With r2SCAN, we obtain for TiTaN2 (P6_3/mmc) a formation energy of -1.58 eV/atom.
With r2SCAN, we obtain for 3R-AgRhO2 a formation energy of -0.72 eV/atom.
Experimentally, SrN6 (Fddd) has a formation enthalpy of 7.2 kJ/mol, or 0.0107 eV/atom (298 K). Calculations on SrN6 (Fddd) with PBEsol+D3(BJ) yield a formation energy of -0.57 eV/atom.
Calculations on Sc2HfGe2 (P4/mbm) with r2SCAN yield a formation energy of -0.77 eV/atom.
Calculations on La2Mg12Pt7 (P-6) with r2SCAN yield a formation energy of -0.81 eV/atom.
With r2SCAN+U+rVV10, we obtain for CsCdTiCl6 (C2) a formation energy of -1.81 eV/atom.
With r2SCAN, we obtain for Rh5Zn4Ga (P4/mmm) a formation energy of -0.53 eV/atom.
Calculations on TaNb4Se2S2 (C2/m) with r2SCAN yield a formation energy of -0.89 eV/atom.
Calculations on Ti6HfTa2In3 (Cmmm) with HSE06 yield a formation energy of -0.12 eV/atom.
With r2SCAN, we obtain for Ca2TiO4 (I4/mmm) a formation energy of -3.34 eV/atom.
Calculations on CaTbInBr6 (P-31c) with r2SCAN+rVV10 yield a formation energy of -1.86 eV/atom.
Calculations on Y2NiIr4Ga3 (P-4m2) with r2SCAN yield a formation energy of -0.68 eV/atom.
Calculations on Pt3CuNiAl3 (I4mm) with PET-OMat-S (machine-learned potential) yield a formation energy of -0.50 eV/atom.
Calculations on Mn3Co4As (I4/mmm) with r2SCAN yield a formation energy of -0.20 eV/atom.
With PET-OMat-S+D3(BJ) (machine-learned potential), we obtain for a sheet of Sb2SSe2 (R3m) (1 layer) a formation energy of -0.23 eV/atom.
With r2SCAN, we obtain for Pd8B (Fm-3m) a formation energy of -0.13 eV/atom.
With r2SCAN, we obtain for Ni8Pt6Zn (P-1) a formation energy of -0.14 eV/atom.
With SCAN, we obtain for ordered Ga0.75Al0.25As (P3m1) (remark: doubtful: it includes the strain energy of another functional's geometry) a formation energy of -0.42 eV/atom.
With SevenNet-0 (machine-learned potential), we obtain for Cu2CoSiSe4 (Fmm2) a formation energy of -0.23 eV/atom.
Calculations on La4SnGeN (Cmcm) with r2SCAN yield a formation energy of -1.04 eV/atom.
Calculations on La2ZrN2Te2 (I4/mmm) with r2SCAN yield a formation energy of -1.79 eV/atom.
With optB88-vdW, we obtain for Ti3WCN3 (P4/mmm) (remark: doubtful: it includes the strain energy of another functional's geometry) a formation energy of -1.36 eV/atom.
With r2SCAN, we obtain for K2GeH2 (P-1) a formation energy of -0.13 eV/atom.
With PET-OMAD-S (machine-learned potential), we obtain for ZnPbPAs (R3m) a formation energy of 0.06 eV/atom.